Simulation summary

Task: estimate the r2SCAN with spin–orbit coupling result for holes in Mg2CdTe3 in Cc.
Answer: Seebeck coefficient α for a doping density of 1e+18/cm³ at 300 K 527 μV/K, Seebeck coefficient α for a doping density of 1e+19/cm³ at 300 K 331 μV/K, Seebeck coefficient α for a doping density of 1e+20/cm³ at 300 K 150 μV/K and Seebeck coefficient α for a doping density of 1e+21/cm³ at 300 K 45 μV/K

Q: What does DFT-r2SCAN give for Ca2LaYS4 in #10?
A: The reflectance at 450 nm is 7 %, the reflectance at 550 nm is 10 %, the reflectance at 633 nm is 18 % and the reflectance at 650 nm is 22 %.

Task: estimate the HISS result for MgLiAgTiSe4 in #82.
Answer: directionally averaged hole effective mass (harmonic mean) 1.139 m_0, GH 12.45 GPa, E_Hill 33.95 GPa, C11 54.70 GPa, C12 34.45 GPa and C13 35.96 GPa

Q: What does DFT-r2SCAN give for Zr6Rh5Zn in Immm?
A: The reflectance at 450 nm is 39 %, the reflectance at 550 nm is 48 %, the reflectance at 633 nm is 57 % and the reflectance at 650 nm is 58 %.